Computed values

Formula & Space group & Theory & Electronic specific heat coefficient γ calculated with r2SCAN [mJ/(mol K²)] \\
\hline
Tc2BeSi2 & I4/mmm & r²SCAN with the coupling to phonons & 23.13 \\
Th$_{2}$ReTc$_{2}$Al & #63 & r²SCAN with the coupling to phonons & 22.39 \\
LaTlPb2 & P4/mmm & r²SCAN with the coupling to phonons & 4.91 \\
YC4 & Cmcm & r²SCAN with the coupling to phonons & 2.63 \\